Calculated properties

Calculations on zinc-blende cadmium selenide with DFT (r2SCAN) (remark: doubtful) yield a volume of the conventional unit cell (8 atoms) of 231.3 Å³ and a volume per atom of 28.91 Å³. With SevenNet-l3i5 (machine-learned potential), we obtain for GeHfSiO₆ in P2, No. 3 a cell volume (Z = 1) of 165.0 Å³ and a volume per atom of 18.34 Å³. With RPBE, we obtain for antifluorite potassium selenide in Fm3̄m, No. 225 a cell volume V of 496.1 Å³ and a number of atoms in the cell of 12. Calculations on Ce5GeSb3 in P63/mcm with DFT (r2SCAN) yield a volume of the unit cell (Z = 2) of 531.4 Å³. With SevenNet-l3i5 (machine-learned potential), we obtain for LiNbOH₃ in P1̄, No. 2 a unit cell volume (12 atoms) of 126.4 Å³ and a volume per atom of 10.53 Å³. With DFT (r2SCAN), we obtain for ScMgIn in P6̄2m, No. 189 a cell volume (9 atoms) of 205.4 Å³. With DFT (r2SCAN), we obtain for BaNiCuAl₅ in Imm2, No. 44 a cell volume V (Z = 2) of 295.8 Å³. Calculations on Cs₂SrMnI₂Br₄ in I4/mmm, No. 139 with DFT (r2SCAN) yield a cell volume V (Z = 2) of 790.2 Å³. Calculations on Ti₂PdAg in P4/mmm, No. 123 with MACE-MPA-0 (machine-learned potential) yield a unit cell volume (Z = 1) of 65.50 Å³. With DFT (r2SCAN), we obtain for CuScSe₂ in C2/m, No. 12 a unit-cell volume of 336.2 Å³, a number of atoms in the cell of 16 and a volume per atom of 21.01 Å³. With r2SCAN+rVV10, we obtain for MoAgAsS in P6₃mc, No. 186 a volume of the conventional unit cell (Z = 2) of 148.7 Å³. Calculations on Heusler Ru₂TaGa with DFT (r2SCAN) yield a unit-cell volume of 232.6 Å³, a number of formula units Z of 4 and a volume per atom of 14.54 Å³. Calculations on SnGeSb2Te5 in Cm with DFT-PBEsol yield a unit cell volume of 559.3 Å³ and a number of formula units Z of 2. With DFT-PBEsol, we obtain for Zr6O2N in P-31m a unit-cell volume (Z = 1) of 142.4 Å³. Calculations on monoclinic lanthanum tantalate with DFT-PBEsol yield a unit cell volume (24 atoms) of 322.4 Å³. With r2SCAN+D3(BJ)-ATM, we obtain for AgSnBi in I4mm, No. 107 a cell volume of 149.6 Å³ and a number of formula units Z of 2. Calculations on BaAgInF₆ in P312, No. 149 with DFT (r2SCAN) yield a conventional cell volume (Z = 1) of 166.4 Å³. Calculations on YAlN2 in C2/m with SevenNet-l3i5+D3(BJ) (machine-learned potential) yield a conventional cell volume (Z = 6) of 281.2 Å³. With PBE+U, we obtain for ZnCoGaO4 in Imma a unit-cell volume of 287.3 Å³ and a number of atoms in the cell of 28. Calculations on Bi4O4Cl3Br in Amm2 with SevenNet-0+D3(BJ) (machine-learned potential) yield a unit-cell volume (24 atoms) of 458.9 Å³. With DFT (r2SCAN), we obtain for In₂AsP in P4/mmm, No. 123 a unit-cell volume of 87.71 Å³ and a number of formula units Z of 1. Calculations on Lu₇Ni₂Te₂ in Imm2, No. 44 with DFT-PBE yield a unit-cell volume of 544.1 Å³, a number of atoms in the cell of 22 and a volume per atom of 24.73 Å³. Calculations on δ-YH2 in Fm-3m with BLYP yield a volume of the unit cell of 145.2 Å³ and a number of atoms in the cell of 12. Calculations on NbSiSe in P4/nmm with r2SCAN+D3(BJ) yield a cell volume (Z = 2) of 109.3 Å³ and a volume per atom of 18.21 Å³.